Computed values

At the DFT-r2SCAN level, orthorhombic Rb₂ZrF₆ in Cmcm, No. 63 shows a unit cell volume of 568.4 Å³ and a number of atoms in the cell of 36. According to SevenNet-l3i5 (machine-learned potential), triclinic Ir₃Pt₂Ni in P1̄, No. 2 has a volume of the conventional unit cell (Z = 1) of 86.51 Å³ and a volume per atom of 14.42 Å³. At the DFT-r2SCAN level, tetragonal TaTi₂Mo₅ in P4₂/mmc, No. 131 shows a volume of the unit cell (Z = 2) of 253.7 Å³. According to DFT-PBE, cubic HfS₂ in Pa3̄, No. 205 has a unit cell volume of 248.5 Å³ and a number of atoms in the cell of 12. According to DFT-r2SCAN, monoclinic PtSnO₄ in P2/m, No. 10 has a cell volume of 306.0 Å³ and a number of atoms in the cell of 24. At the r2SCAN+rVV10 level, hexagonal Cs₃PdIn₂As₃ in P6̄2m, No. 189 shows a unit cell volume (9 atoms) of 301.9 Å³. At the rVV10 level, CTe2 in Pbcn shows a cell volume (12 atoms) of 404.0 Å³. According to DFT-r2SCAN, tetragonal Pt₂Si in I4/mmm, No. 139 has a unit-cell volume (Z = 2) of 92.64 Å³. According to rVV10, monoclinic Hf₂S₃Te in C2/m, No. 12 has a conventional cell volume (24 atoms) of 599.5 Å³. According to PET-OMat-S (machine-learned potential), hexagonal Pt₂Si₃ in P6₃/mmc, No. 194 has a volume of the unit cell (10 atoms) of 163.0 Å³. According to SCAN, rock-salt InTe has a unit cell volume (8 atoms) of 238.8 Å³. According to rev-vdW-DF2, SiBiTe3 in R-3 has a unit cell volume (hexagonal axes) of 998.6 Å³, a number of formula units Z of 6 and a volume per atom of 33.29 Å³.